Computed values

According to HSEsol, MgCN₂ (R3̄m) has a cell volume V (hexagonal axes) of 128.2 Å³ and a number of atoms in the cell of 12.

According to DFT (r2SCAN), K₂SnSTe₂ (P3m1) has a volume of the unit cell (Z = 1) of 197.3 Å³.

At the r2SCAN+rVV10 level, Tl₂TaBr₂Cl₄ (C2/m) shows a volume of the conventional unit cell of 501.3 Å³ and a number of atoms in the cell of 18.

According to DFT (PBEsol), ordered ZnTe₀.₅S₀.₅ (Cm) has a unit cell volume of 374.0 Å³ and a number of atoms in the cell of 16.

At the Stillinger-Weber (force field) level, Cd₄Se₃S (P4̄3m) shows a cell volume of 215.6 Å³, a number of formula units Z of 1 and a volume per atom of 26.96 Å³.

At the DFT (PBEsol) level, MgPb₃Sn₂Se₆ (P3m1) shows a volume of the unit cell of 316.7 Å³ and a number of atoms in the cell of 12.

At the DFT (r2SCAN) level, Na2CaAl2SiO4(PO4)2 (I41/acd) shows a conventional cell volume of 1600 Å³ and a number of formula units Z of 8.

At the rev-vdW-DF2 level, PbSi5C3Ge3 (P3m1) shows a cell volume (Z = 1) of 191.7 Å³ and a volume per atom of 15.97 Å³.

At the DFT (r2SCAN) level, Pt₃Au (Pm3̄m) shows a unit-cell volume (4 atoms) of 63.35 Å³.

According to DFT (r2SCAN), ScRuRhAl (F4̄3m) has a unit cell volume of 236.3 Å³, a number of formula units Z of 4 and a volume per atom of 14.77 Å³.

According to BEEF-vdW, TiNbCN (P4/mmm) has a cell volume (Z = 1) of 42.12 Å³ and a volume per atom of 10.53 Å³.

According to DFT (r2SCAN), Cu₃Mo₂O₁₀ (P2₁/c) has a conventional cell volume of 413.7 Å³ and a number of atoms in the cell of 30.

According to SevenNet-0 (machine-learned potential), LuZnTlC2 (P-4m2) has a cell volume of 85.51 Å³ and a number of formula units Z of 1.

According to DFT (PBEsol), CuAgNi₂Al₂ (Amm2) has a conventional cell volume (12 atoms) of 151.8 Å³.

According to DFT (PBEsol), BC8 Sn has a unit cell volume (16 atoms) of 503.1 Å³.

According to DFT (PBE), ThGeSi (Cmcm) has a volume of the conventional unit cell of 275.0 Å³ and a number of atoms in the cell of 12.